| formula | theory | result |
|---|---|---|
| NbAs (001) grown on Co2FeAl (100), coincidence cell 2 | r²SCAN+rVV10 | shortest distance across 2.15 Å |
| Nb (110) grown on Ta2O5 (110), coincidence cell 3 | r²SCAN+rVV10 | shortest distance across 2.10 Å; interface dipole 1.39 eV |
| trigonal GeO2 (10-11) grown on Sr4As2O (001) | r²SCAN+rVV10 | shortest distance across 2.30 Å; interface dipole 1.35 eV |
| trigonal SiO2 (10-10) grown on InGaZnO4 (11-20) | r²SCAN+rVV10 | shortest distance across 1.64 Å |
| LaPt2 (110) grown on La3TaO7 (001) | r²SCAN+rVV10 | shortest distance across 2.26 Å |
| Cu (111) grown on rhombohedral Al2O3 (0001), coincidence cell 2 | r²SCAN+rVV10 | shortest distance across 2.37 Å; interface dipole 0.396 eV |
| BaNb7O9 (001) grown on BaZrO3 (100) | r²SCAN+rVV10 | shortest distance across 2.08 Å; interface dipole -1.88 eV |
| PtSi (101) grown on HgCdTe2 (100) [zincblende (110)] | r²SCAN+rVV10 | shortest distance across 2.70 Å; interface dipole 0.435 eV |
| VH2 (111) grown on ZnGeO3 (0001) | r²SCAN+rVV10 | shortest distance across 2.19 Å; interface dipole 0.15 eV |
| Cr (100) grown on BeO (10-10) | r²SCAN+rVV10 | shortest distance across 2.13 Å; interface dipole 0.452 eV |
| Pm-3m Ni3Ge(110) on F-43m ScPdSb(110) | r²SCAN+rVV10 | shortest distance across 2.45 Å; interface dipole 0.06 eV |
| TiW (100) [bcc (100)] grown on Mg2PN3 (100) | r²SCAN+rVV10 | shortest distance across 2.05 Å; interface dipole 2.18 eV |
| Fm-3m Au(110) on F-43m TiCoSb(110) | r²SCAN+rVV10 | shortest distance across 2.54 Å; interface dipole 0.870 eV |
| Fm-3m Al(110) on P21/c SrBiO3(010) | r²SCAN+rVV10 | shortest distance across 1.74 Å; interface dipole 0.16 eV |
| SrAg5 (11-21) grown on NbAu2 (10-10), coincidence cell 2 | r²SCAN+rVV10 | shortest distance across 2.71 Å; contact potential -1.68 eV |
| P4/mbm Mo3B2(110) on F-43m CdSe(110), fit 2 | r²SCAN+rVV10 | shortest distance across 2.56 Å; interface dipole -0.156 eV |
| Pd7Se2 (001) grown on SrS (100) | r²SCAN+rVV10 | shortest distance across 2.34 Å; interface dipole 1.58 eV |
| CoSi (110) grown on Cu2ZnGeS4 (110) | r²SCAN+rVV10 | shortest distance across 2.22 Å; interface dipole -0.09 eV |
| AuSn4 (010) grown on Mg3NF3 (100) | r²SCAN+rVV10 | shortest distance across 2.32 Å; interface dipole 1.17 eV |
| Fd-3m C(100) on P63mc CdS(10-10) | r²SCAN+rVV10 | shortest distance across 1.70 Å |
| CrB (010) grown on Ge (100) | r²SCAN+rVV10 | shortest distance across 2.23 Å; interface dipole -0.01 eV |
| YP (100) grown on Th3P4 (100) | r²SCAN+rVV10 | shortest distance across 2.74 Å; interface dipole 0.36 eV |
| hexagonal Co (0001) grown on hexagonal MoTe2 (0001) | r²SCAN+rVV10 | shortest distance across 2.51 Å; interface dipole 0.92 eV |
| δ-NbN (100) grown on SrCN2 (01-12) | r²SCAN+rVV10 | shortest distance across 2.29 Å; interface dipole 1.22 eV |